DFT results

Calculations on Nb7Mo5 (space group Cmmm) with r2SCAN meta-GGA yield a shear modulus of 66.2 GPa, a Young's modulus of 180 GPa, a Poisson ratio of 0.36, a density of 9.26 g/cm³, a hydrostatic bulk modulus of 212 GPa and a universal anisotropy index of 0.82.
With r2SCAN meta-GGA, we obtain for the Pt-Ag-Au compound PtAgAu<sub>4</sub> (space group Cmmm) a shear modulus of 28.7 GPa, a Young's modulus of 81.3 GPa, a Poisson ratio of 0.41, a density of 17.7 g/cm³, a hydrostatic bulk modulus of 159 GPa and a universal anisotropy index of 1.5.
Calculations on Pt3B (space group P6322) with r2SCAN meta-GGA yield a shear modulus of 34 GPa and a Young's modulus of 96 GPa.
Calculations on La9Co2Sn3 (space group P-3m1) with r2SCAN meta-GGA yield a shear modulus of 23 GPa and a Young's modulus of 59 GPa.